Computed values

Tl2PbZrS4 [C2/c] by HSE06 + SOC → thermoelectric power of the undoped crystal along its lowest-resistivity direction at 600 K 64 uV/K, thermoelectric power of the undoped crystal along its lowest-resistivity direction at 900 K 40 uV/K, thermoelectric power of the undoped crystal along its second-best conducting axis at 600 K -182 uV/K, thermoelectric power of the undoped crystal along its second-best conducting axis at 900 K -128 uV/K, 600 K undoped thermopower along the axis of third-highest σ -100 uV/K, 900 K undoped thermopower along the axis of third-highest σ -87 uV/K
Li2BaSi [Pmmn] by HSE06 + SOC → S$_{a}$ (undoped, 300 K) 78 uV/K, S$_{a}$ (undoped, 600 K) 90 uV/K, S$_{a}$ (undoped, 900 K) 88 uV/K, b-axis Seebeck coefficient α$_{b}$ (undoped, T = 300 K) 87 uV/K, b-axis Seebeck coefficient α$_{b}$ (undoped, T = 600 K) 86 uV/K, b-axis Seebeck coefficient α$_{b}$ (undoped, T = 900 K) 76 uV/K
GeO [Pmn2$_{1}$, no. 31] by r²SCAN + SOC → intrinsic Seebeck coefficient at 600 K -76 uV/K, intrinsic Seebeck coefficient at 900 K -60 uV/K
Ba$_{5}$ZrN$_{4}$F$_{2}$ [Amm2, no. 38] by r²SCAN + SOC (remark: The undoped crystal's own electrons and holes change the coefficient by 10 μV/K or more up to 10¹⁸ per cm³ at 900 K, and the second set's often at heavier doping and lower temperature too. Those values hang on the gap, and on giving electrons and holes the same relaxation time. r2SCAN usually makes a gap too narrow. HSE06 gives these bands a gap of 1.81 eV) → intrinsic Seebeck coefficient at 900 K -326 uV/K
antimonselite (Sb$_{2}$Se$_{3}$) by r²SCAN + SOC (remark: The undoped crystal's own electrons and holes change the coefficient by 10 μV/K or more up to 10¹⁸ per cm³ at 900 K, and the second set's often at heavier doping and lower temperature too. Those values hang on the gap, and on giving electrons and holes the same relaxation time. r2SCAN usually makes a gap too narrow. HSE06 gives these bands a gap of 1.31 eV) → intrinsic Seebeck coefficient at 600 K -411 uV/K, intrinsic Seebeck coefficient at 900 K -299 uV/K
BaP$_{10}$ [Cmc2$_{1}$, no. 36] by r²SCAN + SOC → intrinsic Seebeck coefficient at 900 K -75 uV/K
Y4Te3S4 [C2/m] by r²SCAN + SOC → intrinsic Seebeck coefficient at 900 K -692 uV/K
NaHg$_{2}$O$_{2}$I [P6$_{2}$22, no. 180] by r²SCAN + SOC → S$_{a}$ (undoped, 900 K) -459 uV/K, undoped c-axis Seebeck coefficient at 900 K -815 uV/K
YAlC [Cmcm, no. 63] by r²SCAN + SOC (remark: The undoped crystal's own electrons and holes change the coefficient by 10 μV/K or more up to 10²¹ per cm³ at 300 K, up to 10²¹ at 600 K and up to 10²¹ at 900 K, and the second set's often at heavier doping and lower temperature too. Those values, of which some even have their sign reversed, hang on the overlap, and on giving electrons and holes the same relaxation time. r2SCAN can close a real gap. HSE06 gives these bands no gap) → S$_{a}$ (undoped, 300 K) -19 uV/K, S$_{a}$ (undoped, 600 K) -30 uV/K, S$_{a}$ (undoped, 900 K) -31 uV/K, b-axis Seebeck coefficient α$_{b}$ (undoped, T = 300 K) -5 uV/K, b-axis Seebeck coefficient α$_{b}$ (undoped, T = 600 K) -8 uV/K, b-axis Seebeck coefficient α$_{b}$ (undoped, T = 900 K) -8 uV/K
ZrIrBi [F$\bar{4}$3m, no. 216] by HSE06 + SOC → intrinsic Seebeck coefficient at 600 K -319 uV/K, intrinsic Seebeck coefficient at 900 K -187 uV/K
SmCuSn [P6$_{3}$mc, no. 186] by HSE06 hybrid DFT → intrinsic Seebeck coefficient at 300 K -13 uV/K, intrinsic Seebeck coefficient at 600 K -22 uV/K, intrinsic Seebeck coefficient at 900 K -27 uV/K
TlInS2 [R-3m] by r²SCAN + SOC (remark: The undoped crystal's own electrons and holes change the coefficient by 10 μV/K or more up to 10¹⁸ per cm³ at 900 K, and the second set's often at heavier doping and lower temperature too. Those values hang on the gap, and on giving electrons and holes the same relaxation time. r2SCAN usually makes a gap too narrow. HSE06 gives these bands a gap of 1.21 eV) → S$_{a}$ (undoped, 600 K) -590 uV/K, S$_{a}$ (undoped, 900 K) -387 uV/K, undoped c-axis Seebeck coefficient at 600 K 108 uV/K, undoped c-axis Seebeck coefficient at 900 K 61 uV/K